{"compound": "cobalt monoxide (CoO)", "space_group": "P6_3mc, #186", "system": "(11-20) surface plane, 8.6 Å thick", "method": "PBEsol", "remark": "not the ground state", "maximum local spin moment [μ_B]": 1.661}
{"compound": "gadolinium orthovanadate (GdVO4)", "space_group": "I4_1/amd, #141", "system": "-2.4% [001] uniaxial strain", "method": "r²SCAN", "maximum local spin moment [μ_B]": 6.750, "total energy per atom referenced to zero strain [meV/atom]": 7.148, "uniaxial stress σ (positive in tension) [GPa]": -6.904}
{"compound": "uranium trialuminide (UAl3)", "space_group": "Pm-3m, #221", "system": "(111) surface plane, 12.2 Å thick", "method": "MS-PBEl", "remark": "not the ground state", "maximum local spin moment [μ_B]": 2.279}
{"compound": "Cd2MgNi2O5", "space_group": "Cm, #8", "method": "HISS", "maximum local spin moment [μ_B]": 1.737}